Ba$_2$Mg$_4$AgAuSi$_2$ [Amm2] / PBEsol / volume of the unit cell: 484.2 Å³ / number of atoms in the cell: 20
K$_4$Pt$_2$Te$_3$Se [Cm] / HSE06 / unit cell volume: 633.4 Å³ / number of formula units Z: 2 / volume per atom: 31.67 Å³
Zn19Hf20N40 [Cm] / r2SCAN / cell volume: 1926 Å³ / number of formula units Z: 2
MgPb$_2$TeO$_6$ [Fm-3m] / TPSS / volume of the unit cell: 509.0 Å³ / number of formula units Z: 4